r2SCAN+rVV10 run on film of fcc Ag(111) on X1-La2SiO5(100) (remark: this method failed a lab check: work of separation) finished: separation work = 0.75 J m⁻²
r2SCAN+rVV10 run on film of bcc Na(110) on cubic FeCo(110), lattice match 2 finished: separation work = 1.57 J m⁻², minimum distance across the interface d_min = 2.86 Å, contact potential difference V_CPD = -2.00 eV
r2SCAN+rVV10 run on film of fcc Ag(111) on tetragonal Ba2PbO4(110), lattice match 3 (remark: this method failed a lab check: work of separation) finished: separation work = 1.02 J m⁻²
r2SCAN+rVV10 run on film of β-BaB2O4(11-20) on cubic SrCl2(111) finished: separation work = 0.605 J m⁻², minimum distance across the interface d_min = 2.42 Å, interface dipole barrier = -1.69 eV